Simulation summary

r²SCAN+U run on PbVO3 (Pnma) finished: volume of the conventional unit cell = 322.8 Å³, number of atoms in the cell = 20
DFT (r2SCAN) run on V2WRu (No. 123) finished: volume of the unit cell (4 atoms) = 55.40 Å³